Computed values

At the PET-OMat-S (machine-learned potential) level, RuPd2NiGe2 [P-4m2] (+1% uniaxial strain along [001]) shows a frequency of the lowest Γ-point optical mode (negative values denote imaginary frequencies) of 70.46 1/cm.
At the PBEsol level, LuScO3 (lutetium scandate) [P21/m, no. 11] shows a frequency of the lowest Γ-point optical mode (negative values denote imaginary frequencies) of 113.1 1/cm, a direction-averaged optical dielectric constant of 4.848 and a n_avg (long-wavelength limit, mean over directions) of 2.202.
At the N12 level, Mn2MoN [R3m, no. 160] shows an E_form of -0.11 eV per atom.
At the r2SCAN+U level, V2P5O16 [P2/c] (remark: metallic, and in good metals electrons carry most of the heat) shows a bulk-to-shear modulus ratio of 1.12, a speed of longitudinal sound waves of 5.97 km/s, a transverse elastic wave velocity vt of 3.81 km/s, a mean sound velocity vm of 4.19 km/s, a Debye temperature of 519 K and a κ_min of 1.3 W/(m K).
According to r2SCAN, Fe2Pd8Sb [C2/m, no. 12] has an average Bader volume of Fe of 10.7 Å³, an average Bader volume of Pd of 15.9 Å³ and an average Bader volume of Sb of 17.1 Å³.
According to r2SCAN+rVV10 shifted to the HSE06 gap, SnSeS [P63mc] has a n(0) of 2.86, a high-frequency dielectric constant of 8.18, a refractive index at a wavelength of 589 nm of 3.31, a double refraction at long wavelengths of 0.102, a double refraction for 589 nm light of 0.075 and a threshold energy for direct absorption of 1 per micrometer of 2.14 eV.
According to linear response in PBEsol, ThTl3 [Pm-3m, no. 221] has a λ of 0.40.
According to r2SCAN, Sr4Mg [I4/m, no. 87] has a cohesive energy of 1.77 eV per atom and a theoretical density of 2.54 g cm⁻³.
According to r2SCAN+rVV10, Cs2TlAcBr6 [P21/c, no. 14] has an EFG Vzz (Cs) of -2.46 ×10²¹ V/m², a Cs-site field-gradient asymmetry parameter of 0.45, a Cs NQCC (absolute value) of 0.204 MHz, a position of the highest-frequency peak in the cesium NQR spectrum of 0.043 MHz, an EFG Vzz (Tl) of 4.08 ×10²¹ V/m² and a Tl-site field-gradient asymmetry parameter of 0.16.
At the r2SCAN level, Sr3Ga2 [P4/mbm, no. 127] shows an ωp of 2.38 eV, a root mean square (RMS) electron velocity on the Fermi surface of 3.13 ×10⁵ m/s, a bulk resistivity × electron mean free path of 29.7 ×10⁻¹⁶ Ω m², a lowest plasma frequency ωp of 2.22 eV, a ħω_p (max) of 2.68 eV and a ρ0λ along the best axis of 23.4 ×10⁻¹⁶ Ω m².
According to PBEsol, CdBe3S3Se [Pmm2] (+3% uniaxial strain along [100]) has an average volume per atom of 17.4 Å³ per atom.
According to r2SCAN, Sc2PtSi3 [Fmmm, no. 69] has an E_form of -0.92 eV per atom.
At the HSE06+D3 level, 4H-SnS2 [P63mc] (+2% uniaxial strain along [11-20]) shows an average strain perpendicular to the loading direction of -0.535 %.
At the r2SCAN level, YCo2As2 [I4/mmm] shows a resistivity–mean free path product along the worst axis of 20.5 ×10⁻¹⁶ Ω m² and a current spin polarisation P of 37 %.
At the r2SCAN level, LaIr4Ge6 [I-42m] shows a reflectivity (450 nm) of 46 %, a reflectivity (550 nm) of 47 %, a reflectivity (633 nm) of 42 % and a reflectivity (650 nm) of 42 %.
According to r2SCAN, Na4TeO5 [P-1] has a shear modulus of 45.3 GPa, a Young's modulus E of 110 GPa, a ν of 0.22, a theoretical density of 4.10 g cm⁻³, a bulk modulus (K) of 65.1 GPa and an elastic anisotropy index Aᵁ of 0.44.